formula  space group  method  remark  result
PbZnTiS$_{4}$  R3m  PBE+D3(BJ)  -  total magnetic moment 0.11 μB/formula unit
In$_{7}$Si$_{2}$  P2$_{1}$/c  DFT-r2SCAN  -  total magnetic moment 0.00 μB per formula unit
Pt$_{5}$Te$_{2}$Cl$_{8}$  C2/m  r²SCAN+D4  -  total magnetic moment 0.00 μB per formula unit
NpBi2  P21/m  DFT-r2SCAN  -  net magnetic moment 0.00 μB/formula unit
Co$_{3}$GaAl$_{2}$In  C2/m  DFT (LDA)  another spin order may be lower  magnetic moment per formula unit 0.57 μB
TbSH  P4/nmm  PBEsol+SOC  another spin order may be lower  magnetic moment per formula unit 5.93 μB
Mg$_{3}$Au$_{2}$In  Pmc2$_{1}$  DFT-r2SCAN  -  magnetic moment 0.00 μB per formula unit
Sr$_{2}$MgOsSi$_{2}$  P4/nmm  DFT-PBEsol  -  magnetic moment 0.00 μB/formula unit
Ti$_{3}$Mn$_{2}$In  P3m1  DFT-r2SCAN  -  net moment 1.0 μB/formula unit
Eu$_{4}$OBr$_{6}$  P6$_{3}$mc  r²SCAN+rVV10  -  net moment 28.00 μB/formula unit
RbYTe$_{2}$  P6$_{3}$/mmc  DFT-r2SCAN  -  total spin moment per formula unit 0.00 μB
Co3Ni3GeSi5  Pmm2  SCAN+rVV10  another spin order may be lower  total spin moment 1.71 μB per formula unit
CrMnAl$_{2}$  P4/mmm  DFT-PBEsol  another spin order may be lower  magnetic moment 3.12 μB/formula unit
Hg$_{3}$Tl$_{4}$Pb  Im-3m  DFT-r2SCAN  -  net magnetic moment 0.00 μB per formula unit
NbMnAs  Pnma  DFT (LDA)  the magnetic order is undecided  net moment per formula unit 0.9 μB
Sc2OsSi2  Pbam  DFT-r2SCAN  -  magnetic moment 0.00 μB per formula unit
Co$_{2}$Pd$_{3}$Fe  Pmm2  DFT-PBEsol  another spin order may be lower  total spin moment 7.62 μB per formula unit
BaCoF$_{6}$  R-3m  LDA+U  other calculations of this phase find no net moment  total magnetic moment 5.04 μB/formula unit
Rb$_{3}$Cr$_{3}$SeS$_{5}$  Cm  DFT-PBEsol  another spin order may be lower  total magnetic moment 9.0 μB/formula unit
Ca$_{2}$AuGe$_{3}$  Fmmm  DFT-r2SCAN  -  net moment per formula unit 0.00 μB
NiBi2HfO6  R3  DFT-PBEsol  other calculations of this phase find no net moment  total magnetic moment 2.0 μB per formula unit
CuAu-type InGaAs$_{2}$  -  r²SCAN+rVV10  -  magnetic moment 0.00 μB/formula unit
ScFeP  Pnma  r²SCAN+rVV10  -  net magnetic moment 2.01 μB/formula unit
SnICl  Pmn21  rev-vdW-DF2  -  magnetic moment 0.00 μB per formula unit
TiV$_{2}$O$_{7}$  Amm2  DFT-r2SCAN  -  total spin moment per formula unit 0.00 μB
RbFeCrTe$_{3}$  P2$_{1}$/m  r²SCAN+rVV10  -  magnetic moment 0.87 μB/formula unit
Tl$_{2}$LaCl$_{5}$  Pnma  DFT-HSE06  -  total magnetic moment 0.00 μB/formula unit
SrAgTeF  P4/nmm  DFT-r2SCAN  -  total spin moment 0.00 μB per formula unit
CaMn$_{2}$NP  Cmcm  DFT-PBEsol  other calculations of this phase find no net moment  magnetic moment 1.92 μB per formula unit
VCoRhSn  F-43m  DFT-r2SCAN  -  magnetic moment per formula unit 3.0 μB
Ni$_{2}$Sb  C2/m  revTPSS  -  magnetic moment per formula unit 0.00 μB
Ag$_{4}$Mn$_{3}$V$_{5}$S$_{16}$  P1  r²SCAN+rVV10  -  magnetic moment per formula unit 18.00 μB